First-principles data

O 1s core-level photoemission in BaO₇Si₂Zn₂ (space group Cmcm) was studied in HSE06 hybrid DFT, where its VBM-referenced binding energy (BE) equals 527.49 eV.
Within HSE06 hybrid DFT, C 1s core-level photoemission in calcite calcium carbonate is found to have a VBM-referenced binding energy (BE) of 286.59 eV.